1. LaClF2 in Cmcm: r2SCAN unit cell volume 298.2 Å³, number of atoms in the cell 16
2. L12 AlCo3: PET-OMat-S (machine-learned potential) cell volume V (Z = 1) 45.58 Å³
3. SmAuSb2 in P4/nmm, no. 129: r2SCAN+rVV10 unit cell volume 195.8 Å³, number of formula units Z 2, volume per atom 24.47 Å³
4. Sr2MnO3Cl in P4/nmm: r2SCAN unit-cell volume (Z = 2) 219.7 Å³
5. Ba3SrSn2Te6 in P1: PBEsol conventional cell volume 456.7 Å³, number of formula units Z 1
6. YAgSe2 in P2/m, no. 10: PBEsol cell volume 200.8 Å³, number of formula units Z 2, volume per atom 25.10 Å³
7. TiWCoPt in Pmmm, no. 47: LDA unit cell volume 53.92 Å³, number of atoms in the cell 4, volume per atom 13.48 Å³
8. CeIrAl4Ga2 in P4/mmm, no. 123: PBEsol cell volume (Z = 1) 144.3 Å³
9. PbSiO3 (lead(II) metasilicate) in Pm-3m, no. 221: HSE06 unit cell volume (5 atoms) 50.67 Å³
10. FeNi4 in I4/m: EAM (force field) unit cell volume (Z = 2) 110.4 Å³
11. Ti2RuRh in Fm-3m, no. 225: CHGNet 0.3.0 (machine-learned potential) cell volume 237.6 Å³, number of atoms in the cell 16
12. Rb2NaAs in P63/mmc: PBEsol cell volume (8 atoms) 280.5 Å³
13. Mg2Hf4CN in P-3m1: optB86b-vdW unit cell volume 140.6 Å³, number of atoms in the cell 8
14. NaBi(TeO3)2 in R3, no. 146: r2SCAN volume of the conventional unit cell (hexagonal axes) 550.5 Å³, number of atoms in the cell 30
15. Ga2BN2P in Imm2, no. 44: PBEsol unit cell volume 138.5 Å³, number of atoms in the cell 12
16. ScAlN2 in P4/mmm: PBEsol unit-cell volume 39.76 Å³, number of formula units Z 1
17. SnO2 (tin(IV) oxide) in P63mc, no. 186: r2SCAN+D3(BJ) unit-cell volume (Z = 2) 76.62 Å³
18. La4Bi3Te in I4/mmm, no. 139: r2SCAN volume of the conventional unit cell 580.0 Å³, number of atoms in the cell 16
19. AlBN2 in P21/m, no. 11: r2SCAN+D3(BJ) volume of the unit cell (Z = 2) 88.38 Å³
20. NaCaIrH6 in P42/mmc: r2SCAN unit cell volume 185.3 Å³, number of atoms in the cell 18
21. Ba3HfZr2P6 in C2/m, no. 12: HSE06 volume of the unit cell 591.2 Å³, number of atoms in the cell 24, volume per atom 24.63 Å³
22. BaMgAsBr in P4/nmm, no. 129: optB88-vdW volume of the conventional unit cell 237.1 Å³, number of atoms in the cell 8, volume per atom 29.64 Å³
23. AgTlGeH6 in P312, no. 149: AM05 unit cell volume (9 atoms) 112.2 Å³, volume per atom 12.47 Å³
24. Cu2CdPb in Fm-3m, no. 225: PBEsol volume of the unit cell 283.0 Å³, number of formula units Z 4